We ran r²SCAN on PrNi5Sn in P63/mmc, No. 194 and found that its field gradient Vzz (Sn) is -10.8 ×10²¹ V/m² and its field gradient's asymmetry (Sn) is 0.00.

We ran r2SCAN+rVV10 on Cs4GeSiS6 in Cm, No. 8 and found that its mean Bader charge (Cs) is 0.82 e, its mean Bader charge (Ge) is 1.41 e, its mean Bader charge (Si) is 2.66 e and its mean Bader charge (S) is -1.23 e.